| Crystal | Symmetry | Method | Remark | Result |
|---|---|---|---|---|
| K3As2Br9 | #164 | r2SCAN+rVV10 shifted to the HSE06 gap | - | computed absorption threshold measured from the band-gap energy 0.06 eV; direct absorption onset at α = 10 μm⁻¹ 2.80 eV; direct optical absorption coefficient α at λ = 589 nm 0.00 per μm; ideal PCE at 0.5 μm absorber thickness (direct transitions only) 12.4 % |
| C23H14N2 | #4 | r2SCAN+rVV10 shifted to the HSE06 gap | - | computed absorption threshold measured from the band-gap energy 0.12 eV; direct absorption onset at α = 10 μm⁻¹ 2.63 eV; direct optical absorption coefficient α at λ = 589 nm 0.00 per μm; ideal PCE at 0.5 μm absorber thickness (direct transitions only) 9.0 % |
| C15H14CuIN6O2 | #2 | r2SCAN+rVV10 shifted to the HSE06 gap | - | computed absorption threshold measured from the band-gap energy 0.05 eV; direct optical absorption coefficient α at λ = 589 nm 0.00 per μm; ideal PCE at 0.5 μm absorber thickness (direct transitions only) 8.9 % |
| Rb4P2Se6·4H2O | Pnnm | r2SCAN shifted to the HSE06 gap | - | computed absorption threshold measured from the band-gap energy 0.76 eV; direct absorption onset at α = 10 μm⁻¹ 3.73 eV; direct optical absorption coefficient α at λ = 589 nm 0.00 per μm; ideal PCE at 0.5 μm absorber thickness (direct transitions only) 5.2 % |
| RuIn3 | #136 | r2SCAN shifted to the HSE06 gap | - | computed absorption threshold measured from the band-gap energy 0.58 eV; direct absorption onset at α = 10 μm⁻¹ 1.20 eV; direct optical absorption coefficient α at λ = 589 nm 32 per μm; ideal PCE at 0.5 μm absorber thickness (direct transitions only) 11.4 % |
| SrCaSn2Te4 | #10 | r2SCAN+rVV10 shifted to the HSE06 gap | - | computed absorption threshold measured from the band-gap energy 0.30 eV; direct absorption onset at α = 10 μm⁻¹ 2.18 eV; direct optical absorption coefficient α at λ = 589 nm 7.0 per μm; ideal PCE at 0.5 μm absorber thickness (direct transitions only) 23.1 % |
| ZnIn2Cl2F2 | C2/m | r2SCAN+rVV10 shifted to the HSE06 gap | - | computed absorption threshold measured from the band-gap energy 0.12 eV; direct absorption onset at α = 10 μm⁻¹ 2.89 eV; direct optical absorption coefficient α at λ = 589 nm 0.00 per μm; ideal PCE at 0.5 μm absorber thickness (direct transitions only) 15.6 % |
| Tl3Mn2USe6 | #12 | r2SCAN+rVV10 shifted to the HSE06 gap | - | computed absorption threshold measured from the band-gap energy 0.22 eV; direct absorption onset at α = 10 μm⁻¹ 1.59 eV; direct optical absorption coefficient α at λ = 589 nm 25 per μm; ideal PCE at 0.5 μm absorber thickness (direct transitions only) 27.1 % |
| AgGeO3 | Pmma | r2SCAN+rVV10 shifted to the HSE06 gap | - | computed absorption threshold measured from the band-gap energy 0.11 eV; direct absorption onset at α = 10 μm⁻¹ 2.27 eV; direct optical absorption coefficient α at λ = 589 nm 0.00 per μm; ideal PCE at 0.5 μm absorber thickness (direct transitions only) 14.7 % |
| Rb3Sc3PaTe8 | R-3m | r2SCAN+rVV10 shifted to the HSE06 gap | - | computed absorption threshold measured from the band-gap energy 0.22 eV; direct absorption onset at α = 10 μm⁻¹ 3.05 eV; direct optical absorption coefficient α at λ = 589 nm 0.55 per μm; ideal PCE at 0.5 μm absorber thickness (direct transitions only) 14.3 % |
| Rb3Sm2TmTe6 | C2/m | r2SCAN+rVV10 shifted to the HSE06 gap | 4f levels left out | computed absorption threshold measured from the band-gap energy 0.88 eV; direct absorption onset at α = 10 μm⁻¹ 2.89 eV; direct optical absorption coefficient α at λ = 589 nm 0.00 per μm; ideal PCE at 0.5 μm absorber thickness (direct transitions only) 4.7 % |
| Zn2Sn2As3P | C2 | r2SCAN+rVV10 shifted to the HSE06 gap | - | computed absorption threshold measured from the band-gap energy 0.08 eV; direct absorption onset at α = 10 μm⁻¹ 2.15 eV; direct optical absorption coefficient α at λ = 589 nm 9.0 per μm; ideal PCE at 0.5 μm absorber thickness (direct transitions only) 28.2 % |
| Rb3KZn2Pb2 | #6 | r2SCAN shifted to the HSE06 gap | - | computed absorption threshold measured from the band-gap energy 0.36 eV; direct absorption onset at α = 10 μm⁻¹ 1.48 eV; direct optical absorption coefficient α at λ = 589 nm 68 per μm; ideal PCE at 0.5 μm absorber thickness (direct transitions only) 10.7 % |
| CdCoPuO6 | P-31c | r2SCAN+U shifted to the HSE06 gap | - | computed absorption threshold measured from the band-gap energy 0.13 eV; direct absorption onset at α = 10 μm⁻¹ 2.79 eV; direct optical absorption coefficient α at λ = 589 nm 0.00 per μm; ideal PCE at 0.5 μm absorber thickness (direct transitions only) 11.4 % |
| HoHS | P-6m2 | r2SCAN shifted to the HSE06 gap | 4f levels left out | computed absorption threshold measured from the band-gap energy 0.63 eV; direct absorption onset at α = 10 μm⁻¹ 4.02 eV; direct optical absorption coefficient α at λ = 589 nm 0.00 per μm; ideal PCE at 0.5 μm absorber thickness (direct transitions only) 3.1 % |
| vanadium sesquioxide (V2O3) | #1 | r2SCAN+U shifted to the HSE06 gap | - | computed absorption threshold measured from the band-gap energy 0.03 eV; direct absorption onset at α = 10 μm⁻¹ 2.59 eV; direct optical absorption coefficient α at λ = 589 nm 0.00 per μm; ideal PCE at 0.5 μm absorber thickness (direct transitions only) 11.5 % |
| Fr2PdS2 | #71 | r2SCAN+rVV10 shifted to the HSE06 gap | - | computed absorption threshold measured from the band-gap energy 0.70 eV; direct absorption onset at α = 10 μm⁻¹ 3.28 eV; direct optical absorption coefficient α at λ = 589 nm 0.00 per μm; ideal PCE at 0.5 μm absorber thickness (direct transitions only) 5.5 % |
| K3Al2Sb3 | #63 | r2SCAN+rVV10 shifted to the HSE06 gap | - | computed absorption threshold measured from the band-gap energy 0.05 eV; direct absorption onset at α = 10 μm⁻¹ 2.12 eV; direct optical absorption coefficient α at λ = 589 nm 9.3 per μm; ideal PCE at 0.5 μm absorber thickness (direct transitions only) 30.5 % |
| Sr2PdO4 | #55 | r2SCAN shifted to the HSE06 gap | - | computed absorption threshold measured from the band-gap energy 0.28 eV; direct absorption onset at α = 10 μm⁻¹ 3.42 eV; direct optical absorption coefficient α at λ = 589 nm 0.00 per μm; ideal PCE at 0.5 μm absorber thickness (direct transitions only) 11.8 % |
| La3AgO6 | #10 | r2SCAN shifted to the HSE06 gap | - | computed absorption threshold measured from the band-gap energy 0.33 eV; direct absorption onset at α = 10 μm⁻¹ 3.23 eV; direct optical absorption coefficient α at λ = 589 nm 0.00 per μm; ideal PCE at 0.5 μm absorber thickness (direct transitions only) 6.4 % |
| BaSn3S6 | P21/m | r2SCAN+rVV10 shifted to the HSE06 gap | - | computed absorption threshold measured from the band-gap energy 0.30 eV; direct absorption onset at α = 10 μm⁻¹ 1.57 eV; direct optical absorption coefficient α at λ = 589 nm 10 per μm; ideal PCE at 0.5 μm absorber thickness (direct transitions only) 23.9 % |
| Cs5As2Br2 | Cmce | r2SCAN+rVV10 shifted to the HSE06 gap | - | computed absorption threshold measured from the band-gap energy 0.55 eV; direct absorption onset at α = 10 μm⁻¹ 1.30 eV; direct optical absorption coefficient α at λ = 589 nm 0.18 per μm; ideal PCE at 0.5 μm absorber thickness (direct transitions only) 8.2 % |
| TlMgTiCl6 | #9 | r2SCAN+U+rVV10 shifted to the HSE06 gap | - | computed absorption threshold measured from the band-gap energy 0.18 eV; direct absorption onset at α = 10 μm⁻¹ 4.67 eV; direct optical absorption coefficient α at λ = 589 nm 0.00 per μm; ideal PCE at 0.5 μm absorber thickness (direct transitions only) 2.4 % |
| CeThN2Te | #107 | r2SCAN shifted to the HSE06 gap + spin-orbit coupling | - | computed absorption threshold measured from the band-gap energy 0.15 eV; direct absorption onset at α = 10 μm⁻¹ 1.87 eV; direct optical absorption coefficient α at λ = 589 nm 17 per μm; ideal PCE at 0.5 μm absorber thickness (direct transitions only) 28.2 % |
| RbBa2PaS5 | #71 | r2SCAN+rVV10 shifted to the HSE06 gap | - | computed absorption threshold measured from the band-gap energy 0.22 eV; direct absorption onset at α = 10 μm⁻¹ 3.13 eV; direct optical absorption coefficient α at λ = 589 nm 0.00 per μm; ideal PCE at 0.5 μm absorber thickness (direct transitions only) 7.4 % |
| Ga2Te3 | C2/m | r2SCAN+rVV10 shifted to the HSE06 gap | - | computed absorption threshold measured from the band-gap energy 0.20 eV; direct absorption onset at α = 10 μm⁻¹ 1.80 eV; direct optical absorption coefficient α at λ = 589 nm 17 per μm; ideal PCE at 0.5 μm absorber thickness (direct transitions only) 18.2 % |
| Cs3KAu4 | #47 | r2SCAN shifted to the HSE06 gap | - | computed absorption threshold measured from the band-gap energy 1.00 eV; direct absorption onset at α = 10 μm⁻¹ 2.17 eV; direct optical absorption coefficient α at λ = 589 nm 9.0 per μm; ideal PCE at 0.5 μm absorber thickness (direct transitions only) 7.6 % |
| Tl3Sc2USe6 | #12 | r2SCAN+rVV10 shifted to the HSE06 gap | - | computed absorption threshold measured from the band-gap energy 0.10 eV; direct absorption onset at α = 10 μm⁻¹ 1.46 eV; direct optical absorption coefficient α at λ = 589 nm 8.3 per μm; ideal PCE at 0.5 μm absorber thickness (direct transitions only) 30.0 % |
| Na3BiNp2Se6 | #12 | r2SCAN+rVV10 shifted to the HSE06 gap | - | computed absorption threshold measured from the band-gap energy 0.14 eV; direct absorption onset at α = 10 μm⁻¹ 2.61 eV; direct optical absorption coefficient α at λ = 589 nm 0.00 per μm; ideal PCE at 0.5 μm absorber thickness (direct transitions only) 11.5 % |
| NaTl2MnBr6 | P-1 | r2SCAN+U+rVV10 shifted to the HSE06 gap | - | computed absorption threshold measured from the band-gap energy 0.07 eV; direct absorption onset at α = 10 μm⁻¹ 1.26 eV; direct optical absorption coefficient α at λ = 589 nm 10 per μm; ideal PCE at 0.5 μm absorber thickness (direct transitions only) 29.0 % |
| RbPbBiO3 | #11 | r2SCAN shifted to the HSE06 gap | - | computed absorption threshold measured from the band-gap energy 0.70 eV; direct absorption onset at α = 10 μm⁻¹ 3.94 eV; direct optical absorption coefficient α at λ = 589 nm 0.00 per μm; ideal PCE at 0.5 μm absorber thickness (direct transitions only) 2.5 % |
| Cd2ZnO3 | Imm2 | r2SCAN shifted to the HSE06 gap | - | computed absorption threshold measured from the band-gap energy 0.01 eV; direct absorption onset at α = 10 μm⁻¹ 1.70 eV; direct optical absorption coefficient α at λ = 589 nm 12 per μm; ideal PCE at 0.5 μm absorber thickness (direct transitions only) 32.6 % |